crystal & space group & method & result \\
\hline
HfNi$_4$Ag & F-43m & r²SCAN & unit cell volume (Z = 4) 307.9 Å³ \\
potassium bromate & R3m & r²SCAN & unit-cell volume (hexagonal axes, 15 atoms) 253.8 Å³ \\
Cd$_2$SSe & P3m1 & Stillinger-Weber (force field) & cell volume V 104.9 Å³; number of formula units Z 1 \\
CaNiPt$_2$Al$_2$ & Cmmm & GAM & conventional cell volume 204.5 Å³; number of atoms in the cell 12 \\